According to Boltzmann equation in r²SCAN, orthorhombic tin vanadium oxide (SnVO$_4$) [Cmmm] (remark: without scattering by spins) has a κ$_L$,max/κ$_L$,min at 300 K (r2SCAN, BTE) of 1.88, a κ$_{lat}$ along the lowest-conductivity axis (T = 300 K, BTE, r²SCAN) of 12.56 W/(m K) and an average lattice thermal conductivity at 300 K (r2SCAN) of 18.36 W/(m K).
According to Boltzmann equation in r²SCAN, cubic Al$_8$As$_7$Sb [F-43m] has a κ$_L$,max/κ$_L$,min at 300 K (r2SCAN, BTE) of 1.00, a κ$_{lat}$ along the lowest-conductivity axis (T = 300 K, BTE, r²SCAN) of 56.69 W/(m K), a mean relative spectral width of the phonon modes at 300 K from Boltzmann transport theory at the r²SCAN level of 0.29 % and a direction-averaged lattice contribution to the thermal conductivity at 300 K from Boltzmann transport theory at the r2SCAN level of 56.69 W/(m K).
According to Boltzmann equation in r²SCAN, monoclinic copper gallium sulfide (Cu$_2$GaS$_3$) [Cc] (remark: without scattering by electrons; metallic, and in good metals electrons carry most of the heat; the lattice part leaves out scattering by electrons, so may be too high) has a κ$_L$,max/κ$_L$,min at 300 K (r2SCAN, BTE) of 1.16, a κ$_{lat}$ along the lowest-conductivity axis (T = 300 K, BTE, r²SCAN) of 15.89 W/(m K) and an average lattice thermal conductivity at 300 K (r2SCAN) of 16.88 W/(m K).
According to Boltzmann equation in r²SCAN, rhombohedral Au$_7$Ga$_3$InO$_{14}$Rh$_3$ [R3] has a κ$_L$,max/κ$_L$,min at 300 K (r2SCAN, BTE) of 1.62, a κ$_{lat}$ along the lowest-conductivity axis (T = 300 K, BTE, r²SCAN) of 12.20 W/(m K), a mean relative spectral width of the phonon modes at 300 K from Boltzmann transport theory at the r²SCAN level of 0.99 %, a direction-averaged lattice contribution to the thermal conductivity at 300 K from Boltzmann transport theory at the r2SCAN level of 14.72 W/(m K) and a direction-averaged κ$_L$ (r2SCAN, 300 K, 50 nm grains) of 5.3 W/(m K).
According to Boltzmann equation in r²SCAN+rVV10, tetragonal mercury tin arsenide (HgSnAs$_2$) [I-42d] (remark: without scattering by electrons) has a κ$_L$,max/κ$_L$,min at 300 K (r2SCAN, BTE) of 1.02, a κ$_{lat}$ along the lowest-conductivity axis (T = 300 K, BTE, r²SCAN) of 0.96 W/(m K) and a direction-averaged lattice contribution to the thermal conductivity at 300 K from Boltzmann transport theory at the r2SCAN level of 0.97 W/(m K).
According to Boltzmann equation in r²SCAN, hexagonal erbium tungsten boride (ErWB$_4$) [P6/mmm] (remark: without scattering by electrons; metallic, and in good metals electrons carry most of the heat; the lattice part leaves out scattering by electrons, so may be too high) has a κ$_L$,max/κ$_L$,min at 300 K (r2SCAN, BTE) of 2.13, a κ$_{lat}$ along the lowest-conductivity axis (T = 300 K, BTE, r²SCAN) of 23.93 W/(m K) and an average lattice thermal conductivity at 300 K (r2SCAN) of 41.9 W/(m K).
At the Boltzmann equation in r²SCAN level, monoclinic barium strontium cobalt nitride (BaSrCoN$_2$) [C2/m] (remark: without scattering by spins) shows a κ$_L$,max/κ$_L$,min at 300 K (r2SCAN, BTE) of 1.42, a κ$_{lat}$ along the lowest-conductivity axis (T = 300 K, BTE, r²SCAN) of 1.90 W/(m K) and a direction-averaged lattice contribution to the thermal conductivity at 300 K from Boltzmann transport theory at the r2SCAN level of 2.27 W/(m K).
According to Boltzmann equation in r²SCAN, tetragonal strontium titanium niobium oxide (SrTi$_2$Nb$_2$O$_6$) [P4/mmm] (remark: without scattering by electrons; metallic, and in good metals electrons carry most of the heat; the lattice part leaves out scattering by electrons, so may be too high) has a κ$_L$,max/κ$_L$,min at 300 K (r2SCAN, BTE) of 1.83, a κ$_{lat}$ along the lowest-conductivity axis (T = 300 K, BTE, r²SCAN) of 3.43 W/(m K) and an average lattice thermal conductivity at 300 K (r2SCAN) of 5.34 W/(m K).